Calculated properties

DFT (r2SCAN) gives triclinic TmWO$_{4}$Cl (P-1, triclinic) a vibrational free energy (50 K) of 62 meV/atom, a vibrational free energy (100 K) of 59 meV/atom, a vibrational free energy (200 K) of 45 meV/atom, a vibrational free energy (298 K) of 23 meV/atom, a vibrational free energy (600 K) of -81 meV/atom and a vibrational free energy (1000 K) of -275 meV/atom.

DFT (r2SCAN) gives tetragonal Rb$_{2}$CaH$_{4}$ (I4/mmm, tetragonal) a vibrational free energy (50 K) of 80 meV/atom, a vibrational free energy (100 K) of 76 meV/atom, a vibrational free energy (200 K) of 61 meV/atom, a vibrational free energy (298 K) of 40 meV/atom, a vibrational free energy (600 K) of -60 meV/atom and a vibrational free energy (1000 K) of -244 meV/atom.

DFT (r2SCAN) predicts that monoclinic Ag$_{2}$SnF$_{7}$ (C2/c, monoclinic) has a vibrational free energy (50 K) of 44 meV/atom, a vibrational free energy (100 K) of 41 meV/atom, a vibrational free energy (200 K) of 25 meV/atom, a vibrational free energy (298 K) of 0.0 meV/atom, a vibrational free energy (600 K) of -118 meV/atom and a vibrational free energy (1000 K) of -331 meV/atom.

DFT (r2SCAN) gives half-Heusler lithium zinc arsenide (F-43m, cubic) a vibrational free energy (50 K) of 38 meV/atom, a vibrational free energy (100 K) of 35 meV/atom, a vibrational free energy (200 K) of 20 meV/atom, a vibrational free energy (298 K) of -6 meV/atom, a vibrational free energy (600 K) of -127 meV/atom and a vibrational free energy (1000 K) of -346 meV/atom.

r2SCAN+U predicts that K2MnF6 (Fm-3m) has a vibrational free energy (50 K) of 50 meV/atom, a vibrational free energy (100 K) of 46 meV/atom, a vibrational free energy (200 K) of 30 meV/atom, a vibrational free energy (298 K) of 5 meV/atom, a vibrational free energy (600 K) of -110 meV/atom and a vibrational free energy (1000 K) of -320 meV/atom.

DFT (r2SCAN) predicts that monoclinic CdSeO$_{4}$·H$_{2}$O (P2$_{1}$/c, monoclinic) has a vibrational free energy (50 K) of 124 meV/atom, a vibrational free energy (100 K) of 122 meV/atom, a vibrational free energy (200 K) of 112 meV/atom, a vibrational free energy (298 K) of 96 meV/atom, a vibrational free energy (600 K) of 16 meV/atom and a vibrational free energy (1000 K) of -139 meV/atom.

r2SCAN+rVV10 gives rhombohedral GeP$_{2}$Se$_{6}$ (R3, rhombohedral) a vibrational free energy (50 K) of 34 meV/atom, a vibrational free energy (100 K) of 29 meV/atom, a vibrational free energy (200 K) of 8 meV/atom, a vibrational free energy (298 K) of -24 meV/atom, a vibrational free energy (600 K) of -162 meV/atom and a vibrational free energy (1000 K) of -404 meV/atom.

r2SCAN+rVV10 predicts that tetragonal Cu$_{2}$GaAlTe$_{4}$ (I-42m, tetragonal) has a vibrational free energy (50 K) of 26 meV/atom, a vibrational free energy (100 K) of 21 meV/atom, a vibrational free energy (200 K) of -3 meV/atom, a vibrational free energy (298 K) of -37 meV/atom, a vibrational free energy (600 K) of -187 meV/atom and a vibrational free energy (1000 K) of -444 meV/atom.

DFT (r2SCAN) predicts that orthorhombic ZnBeSe$_{2}$ (Pna2$_{1}$, orthorhombic) has a vibrational free energy (50 K) of 43 meV/atom, a vibrational free energy (100 K) of 40 meV/atom, a vibrational free energy (200 K) of 25 meV/atom, a vibrational free energy (298 K) of -1 meV/atom, a vibrational free energy (600 K) of -118 meV/atom and a vibrational free energy (1000 K) of -332 meV/atom.

r2SCAN+rVV10 gives trigonal HgCdTe$_{2}$ (P3m1, trigonal) a vibrational free energy (50 K) of 14 meV/atom, a vibrational free energy (100 K) of 4 meV/atom, a vibrational free energy (200 K) of -32 meV/atom, a vibrational free energy (298 K) of -79 meV/atom, a vibrational free energy (600 K) of -269 meV/atom and a vibrational free energy (1000 K) of -581 meV/atom.

r2SCAN+rVV10 predicts that C10H8CdN2O2S2 (P21/c) has a vibrational free energy (50 K) of 185 meV/atom, a vibrational free energy (100 K) of 184 meV/atom, a vibrational free energy (200 K) of 178 meV/atom, a vibrational free energy (298 K) of 168 meV/atom, a vibrational free energy (600 K) of 115 meV/atom and a vibrational free energy (1000 K) of 7 meV/atom.

r2SCAN+rVV10 gives orthorhombic strontium arsenide (Sr$_{3}$As$_{2}$) (Pnma, orthorhombic) a vibrational free energy (50 K) of 20 meV/atom, a vibrational free energy (100 K) of 14 meV/atom, a vibrational free energy (200 K) of -12 meV/atom, a vibrational free energy (298 K) of -49 meV/atom, a vibrational free energy (600 K) of -210 meV/atom and a vibrational free energy (1000 K) of -482 meV/atom.

DFT (r2SCAN) predicts that tetragonal UOs$_{2}$Si$_{2}$ (I4/mmm, tetragonal) has a vibrational free energy (50 K) of 41 meV/atom, a vibrational free energy (100 K) of 38 meV/atom, a vibrational free energy (200 K) of 21 meV/atom, a vibrational free energy (298 K) of -5 meV/atom, a vibrational free energy (600 K) of -126 meV/atom and a vibrational free energy (1000 K) of -344 meV/atom.

DFT (r2SCAN) gives monoclinic Ca$_{2}$Sn$_{3}$O$_{8}$ (C2/m, monoclinic) a vibrational free energy (50 K) of 66 meV/atom, a vibrational free energy (100 K) of 64 meV/atom, a vibrational free energy (200 K) of 56 meV/atom, a vibrational free energy (298 K) of 40 meV/atom, a vibrational free energy (600 K) of -44 meV/atom and a vibrational free energy (1000 K) of -211 meV/atom.

r2SCAN+rVV10 gives orthorhombic H$_{2}$SeO$_{4}$ (P2$_{1}$2$_{1}$2$_{1}$, orthorhombic) a vibrational free energy (50 K) of 139 meV/atom, a vibrational free energy (100 K) of 137 meV/atom, a vibrational free energy (200 K) of 128 meV/atom, a vibrational free energy (298 K) of 113 meV/atom, a vibrational free energy (600 K) of 42 meV/atom and a vibrational free energy (1000 K) of -99 meV/atom.

DFT (r2SCAN) gives hexagonal Sr$_{3}$Co(CN)$_{3}$ (P6$_{3}$/m, hexagonal) a vibrational free energy (50 K) of 80 meV/atom, a vibrational free energy (100 K) of 77 meV/atom, a vibrational free energy (200 K) of 64 meV/atom, a vibrational free energy (298 K) of 44 meV/atom, a vibrational free energy (600 K) of -55 meV/atom and a vibrational free energy (1000 K) of -238 meV/atom.

DFT (r2SCAN) predicts that orthorhombic BeSiAsP (I2$_{1}$2$_{1}$2$_{1}$, orthorhombic) has a vibrational free energy (50 K) of 63 meV/atom, a vibrational free energy (100 K) of 62 meV/atom, a vibrational free energy (200 K) of 53 meV/atom, a vibrational free energy (298 K) of 37 meV/atom, a vibrational free energy (600 K) of -49 meV/atom and a vibrational free energy (1000 K) of -219 meV/atom.

r2SCAN+rVV10 gives CsBaPS4 (Pnma) a vibrational free energy (50 K) of 38 meV/atom, a vibrational free energy (100 K) of 32 meV/atom, a vibrational free energy (200 K) of 11 meV/atom, a vibrational free energy (298 K) of -21 meV/atom, a vibrational free energy (600 K) of -158 meV/atom and a vibrational free energy (1000 K) of -399 meV/atom.

DFT (r2SCAN) gives hexagonal Ba$_{3}$SrTa$_{2}$O$_{9}$ (P6$_{3}$/m, hexagonal) a vibrational free energy (50 K) of 53 meV/atom, a vibrational free energy (100 K) of 49 meV/atom, a vibrational free energy (200 K) of 34 meV/atom, a vibrational free energy (298 K) of 9 meV/atom, a vibrational free energy (600 K) of -103 meV/atom and a vibrational free energy (1000 K) of -309 meV/atom.

r2SCAN+rVV10 gives orthorhombic niobium oxytrifluoride (NbOF$_{3}$) (Aem2, orthorhombic) a vibrational free energy (50 K) of 60 meV/atom, a vibrational free energy (100 K) of 58 meV/atom, a vibrational free energy (200 K) of 47 meV/atom, a vibrational free energy (298 K) of 27 meV/atom, a vibrational free energy (600 K) of -71 meV/atom and a vibrational free energy (1000 K) of -256 meV/atom.

DFT (r2SCAN) predicts that V$_{2}$GeC MAX phase has a vibrational free energy (50 K) of 61 meV/atom, a vibrational free energy (100 K) of 60 meV/atom, a vibrational free energy (200 K) of 51 meV/atom, a vibrational free energy (298 K) of 34 meV/atom, a vibrational free energy (600 K) of -55 meV/atom and a vibrational free energy (1000 K) of -229 meV/atom.

r2SCAN+rVV10 gives monoclinic Ge$_{2}$TeSe (Pm, monoclinic) a vibrational free energy (50 K) of 20 meV/atom, a vibrational free energy (100 K) of 13 meV/atom, a vibrational free energy (200 K) of -14 meV/atom, a vibrational free energy (298 K) of -53 meV/atom, a vibrational free energy (600 K) of -217 meV/atom and a vibrational free energy (1000 K) of -494 meV/atom.

r2SCAN+U predicts that orthorhombic BaYFeO$_{4}$ (Pnma, orthorhombic) has a vibrational free energy (50 K) of 55 meV/atom, a vibrational free energy (100 K) of 53 meV/atom, a vibrational free energy (200 K) of 42 meV/atom, a vibrational free energy (298 K) of 23 meV/atom, a vibrational free energy (600 K) of -75 meV/atom and a vibrational free energy (1000 K) of -261 meV/atom.

DFT (r2SCAN) predicts that rhombohedral Rb$_{2}$LiGaF$_{6}$ (R-3m, rhombohedral) has a vibrational free energy (50 K) of 44 meV/atom, a vibrational free energy (100 K) of 41 meV/atom, a vibrational free energy (200 K) of 26 meV/atom, a vibrational free energy (298 K) of 2 meV/atom, a vibrational free energy (600 K) of -113 meV/atom and a vibrational free energy (1000 K) of -323 meV/atom.

r2SCAN+U+rVV10 predicts that tetragonal Sr$_{2}$CrO$_{3}$Br (P4/nmm, tetragonal) has a vibrational free energy (50 K) of 50 meV/atom, a vibrational free energy (100 K) of 47 meV/atom, a vibrational free energy (200 K) of 34 meV/atom, a vibrational free energy (298 K) of 11 meV/atom, a vibrational free energy (600 K) of -96 meV/atom and a vibrational free energy (1000 K) of -297 meV/atom.

DFT (r2SCAN) predicts that Ca2AlSbO6 (P21/c) has a vibrational free energy (50 K) of 70 meV/atom, a vibrational free energy (100 K) of 69 meV/atom, a vibrational free energy (200 K) of 62 meV/atom, a vibrational free energy (298 K) of 48 meV/atom, a vibrational free energy (600 K) of -30 meV/atom and a vibrational free energy (1000 K) of -189 meV/atom.

r2SCAN+rVV10 gives rhombohedral CsK$_{2}$Ag$_{3}$Bi$_{2}$ (R-3m, rhombohedral) a vibrational free energy (50 K) of 12 meV/atom, a vibrational free energy (100 K) of 2 meV/atom, a vibrational free energy (200 K) of -34 meV/atom, a vibrational free energy (298 K) of -83 meV/atom, a vibrational free energy (600 K) of -275 meV/atom and a vibrational free energy (1000 K) of -591 meV/atom.

r2SCAN+rVV10 predicts that orthorhombic Ba$_{2}$BiFeS$_{5}$ (Pnma, orthorhombic) has a vibrational free energy (50 K) of 30 meV/atom, a vibrational free energy (100 K) of 26 meV/atom, a vibrational free energy (200 K) of 4 meV/atom, a vibrational free energy (298 K) of -28 meV/atom, a vibrational free energy (600 K) of -169 meV/atom and a vibrational free energy (1000 K) of -415 meV/atom.

r2SCAN+U gives A-site-ordered spinel LiFeCr$_{4}$O$_{8}$ a vibrational free energy (50 K) of 78 meV/atom, a vibrational free energy (100 K) of 77 meV/atom, a vibrational free energy (200 K) of 72 meV/atom, a vibrational free energy (298 K) of 61 meV/atom, a vibrational free energy (600 K) of -7 meV/atom and a vibrational free energy (1000 K) of -151 meV/atom.

DFT (r2SCAN) predicts that Ba4SrF10 (I4/m) has a vibrational free energy (50 K) of 34 meV/atom, a vibrational free energy (100 K) of 31 meV/atom, a vibrational free energy (200 K) of 15 meV/atom, a vibrational free energy (298 K) of -13 meV/atom, a vibrational free energy (600 K) of -138 meV/atom and a vibrational free energy (1000 K) of -364 meV/atom.

DFT (r2SCAN) gives orthorhombic ScPtSi (Pnma, orthorhombic) a vibrational free energy (50 K) of 37 meV/atom, a vibrational free energy (100 K) of 34 meV/atom, a vibrational free energy (200 K) of 18 meV/atom, a vibrational free energy (298 K) of -9 meV/atom, a vibrational free energy (600 K) of -132 meV/atom and a vibrational free energy (1000 K) of -354 meV/atom.

DFT (r2SCAN) predicts that tetragonal Sr$_{2}$HfO$_{4}$ (P4$_{2}$/ncm, tetragonal) has a vibrational free energy (50 K) of 51 meV/atom, a vibrational free energy (100 K) of 48 meV/atom, a vibrational free energy (200 K) of 35 meV/atom, a vibrational free energy (298 K) of 13 meV/atom, a vibrational free energy (600 K) of -95 meV/atom and a vibrational free energy (1000 K) of -294 meV/atom.